Calculated properties

Task: estimate the PBEsol+DMFT at 600 K with a fixed double counting result for Nb3Cr3N (Fd-3m).
Answer: smaller of the magnetic-ion shares of the valence and conduction band edge states in DMFT, taken as 0 when no gap exists or a wide band sets it 0.00 %

Task: estimate the r2SCAN+DMFT at 600 K with a fixed double counting result for SmCr2Si2 (P4/nmm) (remark: 4f levels left out).
Answer: smaller of the magnetic-ion shares of the valence and conduction band edge states in DMFT, taken as 0 when no gap exists or a wide band sets it 0.00 %

Task: estimate the r2SCAN+DMFT at 600 K with a fixed double counting result for Ta3Mo2Os (P-3m1) (double counting: fixed, bands: r2scan, kelvin: 600).
Answer: smaller of the magnetic-ion shares of the valence and conduction band edge states in DMFT, taken as 0 when no gap exists or a wide band sets it 0.00 %

Task: estimate the PBEsol+DMFT at 600 K with a fixed double counting result for NiPd3Cu2 (P-3m1) (double counting: fixed, bands: pbesol, kelvin: 600).
Answer: smaller of the magnetic-ion shares of the valence and conduction band edge states in DMFT, taken as 0 when no gap exists or a wide band sets it 0.00 %

Q: What does PBEsol+DMFT at 600 K with a fixed double counting give for Pt2NiIn (P4/mmm)?
A: The smaller of the magnetic-ion shares of the valence and conduction band edge states in DMFT, taken as 0 when no gap exists or a wide band sets it is 0.00 %.

Q: What does PBEsol+DMFT at 600 K with a fixed double counting give for CrZr3S6 (R-3)?
A: The smaller of the magnetic-ion shares of the valence and conduction band edge states in DMFT, taken as 0 when no gap exists or a wide band sets it is 0.00 %.

Task: estimate the PBEsol+DMFT at 600 K with a fixed double counting result for AgCr2S4 (Fd-3m).
Answer: smaller of the magnetic-ion shares of the valence and conduction band edge states in DMFT, taken as 0 when no gap exists or a wide band sets it 0.00 % and site-averaged persistent magnetic moment μ_Cr in DMFT 2.99 μB

Q: What does PBEsol+DMFT at 600 K with a fixed double counting give for Fe2Co2Ge (R-3m)?
A: The smaller of the magnetic-ion shares of the valence and conduction band edge states in DMFT, taken as 0 when no gap exists or a wide band sets it is 0.00 %.

Q: What does PBEsol+DMFT at 600 K give for Sr3InRuO6 (R-3c) (double counting: following, bands: pbesol, kelvin: 600)?
A: The smaller of the magnetic-ion shares of the valence and conduction band edge states in DMFT, taken as 0 when no gap exists or a wide band sets it is 78 %.

Task: estimate the PBEsol+DMFT at 600 K with a fixed double counting result for NiPd7 (Fm-3m).
Answer: smaller of the magnetic-ion shares of the valence and conduction band edge states in DMFT, taken as 0 when no gap exists or a wide band sets it 0.00 %

Task: estimate the r2SCAN+DMFT at 600 K with a fixed double counting result for Fe8Co (I4/mmm).
Answer: smaller of the magnetic-ion shares of the valence and conduction band edge states in DMFT, taken as 0 when no gap exists or a wide band sets it 0.00 % and site-averaged persistent magnetic moment μ_Fe in DMFT 1.84 μB

Task: estimate the PBEsol+DMFT at 600 K result for ordered Zr0.5Ti0.5N (P4/mmm).
Answer: smaller of the magnetic-ion shares of the valence and conduction band edge states in DMFT, taken as 0 when no gap exists or a wide band sets it 0.00 %

Q: What does PBEsol+DMFT at 600 K with a fixed double counting give for Cr2Mn2Fe2Si5 (Ibam) (double counting: fixed, kelvin: 600)?
A: The smaller of the magnetic-ion shares of the valence and conduction band edge states in DMFT, taken as 0 when no gap exists or a wide band sets it is 0.00 %.

Q: What does r2SCAN+DMFT at 600 K with a fixed double counting give for Mn3Co4Si (Im-3m) (double counting: fixed, bands: r2scan, kelvin: 600)?
A: The smaller of the magnetic-ion shares of the valence and conduction band edge states in DMFT, taken as 0 when no gap exists or a wide band sets it is 0.00 % and the site-averaged persistent magnetic moment μ_Mn in DMFT is 3.17 μB.

Q: What does PBEsol+DMFT at 600 K give for La3FeInS7 (P63) (double counting: following, kelvin: 600)?
A: The smaller of the magnetic-ion shares of the valence and conduction band edge states in DMFT, taken as 0 when no gap exists or a wide band sets it is 17 %.

Q: What does PBEsol+DMFT at 600 K with a fixed double counting give for eta-carbide Mo3Ni3C?
A: The smaller of the magnetic-ion shares of the valence and conduction band edge states in DMFT, taken as 0 when no gap exists or a wide band sets it is 0.00 %.

Q: What does PBEsol+DMFT at 600 K with a fixed double counting give for Mg2Ti5C3 (R-3m) (double counting: fixed, bands: pbesol, kelvin: 600)?
A: The smaller of the magnetic-ion shares of the valence and conduction band edge states in DMFT, taken as 0 when no gap exists or a wide band sets it is 0.00 %.

Q: What does r2SCAN+DMFT at 600 K with a fixed double counting give for NbMnBe2 (R-3m) (double counting: fixed, bands: r2scan, kelvin: 600)?
A: The smaller of the magnetic-ion shares of the valence and conduction band edge states in DMFT, taken as 0 when no gap exists or a wide band sets it is 0.00 %.

Task: estimate the r2SCAN+DMFT at 600 K with a fixed double counting result for Co4Sn (I4/m) (double counting: fixed, bands: r2scan, kelvin: 600).
Answer: smaller of the magnetic-ion shares of the valence and conduction band edge states in DMFT, taken as 0 when no gap exists or a wide band sets it 0.00 %

Task: estimate the PBEsol+DMFT at 600 K with a fixed double counting result for Co4Ni (R-3m) (double counting: fixed, bands: pbesol, kelvin: 600).
Answer: smaller of the magnetic-ion shares of the valence and conduction band edge states in DMFT, taken as 0 when no gap exists or a wide band sets it 0.00 %

Q: What does r2SCAN+DMFT at 600 K with a fixed double counting give for ScFeAl (Imma) (double counting: fixed, bands: r2scan, kelvin: 600)?
A: The smaller of the magnetic-ion shares of the valence and conduction band edge states in DMFT, taken as 0 when no gap exists or a wide band sets it is 0.00 %.

Task: estimate the PBEsol+DMFT at 600 K with a fixed double counting result for TiVAs2 (P-3m1) (double counting: fixed, bands: pbesol, kelvin: 600).
Answer: smaller of the magnetic-ion shares of the valence and conduction band edge states in DMFT, taken as 0 when no gap exists or a wide band sets it 0.00 %

Task: estimate the PBEsol+DMFT at 600 K with a fixed double counting result for CoPtBe2 (Fm-3m) (double counting: fixed, bands: pbesol, kelvin: 600).
Answer: smaller of the magnetic-ion shares of the valence and conduction band edge states in DMFT, taken as 0 when no gap exists or a wide band sets it 0.00 %

Task: estimate the PBEsol+DMFT at 600 K result for Cu2NiSiO5 (C2/m).
Answer: smaller of the magnetic-ion shares of the valence and conduction band edge states in DMFT, taken as 0 when no gap exists or a wide band sets it 52 %

Q: What does r2SCAN+DMFT at 600 K give for Ti6N5 (C2/m)?
A: The smaller of the magnetic-ion shares of the valence and conduction band edge states in DMFT, taken as 0 when no gap exists or a wide band sets it is 0.00 %.

Task: estimate the r2SCAN+DMFT at 600 K with a fixed double counting result for Fe2GaSi (Fm-3m) (double counting: fixed, bands: r2scan, kelvin: 600).
Answer: smaller of the magnetic-ion shares of the valence and conduction band edge states in DMFT, taken as 0 when no gap exists or a wide band sets it 0.00 %

Q: What does r2SCAN+DMFT at 600 K with a fixed double counting give for Ti3Te2 (I4/mmm)?
A: The smaller of the magnetic-ion shares of the valence and conduction band edge states in DMFT, taken as 0 when no gap exists or a wide band sets it is 0.00 %.

Q: What does r2SCAN+DMFT at 600 K with a fixed double counting give for CoPd2Te2 (Ibam) (double counting: fixed, bands: r2scan, kelvin: 600)?
A: The smaller of the magnetic-ion shares of the valence and conduction band edge states in DMFT, taken as 0 when no gap exists or a wide band sets it is 0.00 %.

Task: estimate the PBEsol+DMFT at 600 K with a fixed double counting result for tetragonal Fe2B.
Answer: smaller of the magnetic-ion shares of the valence and conduction band edge states in DMFT, taken as 0 when no gap exists or a wide band sets it 0.00 % and site-averaged persistent magnetic moment μ_Fe in DMFT 1.09 μB

Q: What does r2SCAN+DMFT at 600 K with a fixed double counting give for Pd7B3 (P63mc)?
A: The smaller of the magnetic-ion shares of the valence and conduction band edge states in DMFT, taken as 0 when no gap exists or a wide band sets it is 0.00 %.

Q: What does r2SCAN+DMFT at 600 K with a fixed double counting give for MnZnGe (P4/nmm) (double counting: fixed, kelvin: 600)?
A: The smaller of the magnetic-ion shares of the valence and conduction band edge states in DMFT, taken as 0 when no gap exists or a wide band sets it is 0.00 %.

Task: estimate the r2SCAN+DMFT at 600 K with a fixed double counting result for Ni2Pd7Sb (P4/nmm) (double counting: fixed, bands: r2scan, kelvin: 600).
Answer: smaller of the magnetic-ion shares of the valence and conduction band edge states in DMFT, taken as 0 when no gap exists or a wide band sets it 0.00 %